First-principles data

r2SCAN+D4 gives C18S2F10 (space group P-1) a formation energy per atom of -0.56 eV/atom.